First-principles data

According to r2SCAN meta-GGA, Ca on Hf's site next to Sc on Hf's site in monoclinic HfO2 [P21/c] has a metastable charge-state transition level (2−/3−) referenced to the VBM of 0.68 eV.